Computed values

Task: estimate the r2SCAN+D3(BJ) result for ScIn2Te4 (space group No. 166).
Answer: density of states N(E) averaged over approximately E_F ± 0.2 eV 0.487 states/eV per atom

Task: estimate the r2SCAN+rVV10 result for GaSbO3 (space group No. 148) (temp. 300 K).
Answer: phonon frequency below which 50% of the heat is carried for a grain size of 100 nm 70 cm-1 and phonon frequency below which 90% of the heat is carried for a grain size of 100 nm 210 cm-1

Task: estimate the r²SCAN result for Cu2ZnHfS4 (space group No. 121).
Answer: Cu-projected mean phonon frequency 111 cm-1, Zn-projected mean phonon frequency 141 cm-1, Hf-projected mean phonon frequency 120 cm-1 and S-projected mean phonon frequency 271 cm-1

Q: What does r²SCAN give for CdP2 (space group No. 98)?
A: The highest infrared-active longitudinal optical mode frequency is 433 cm-1.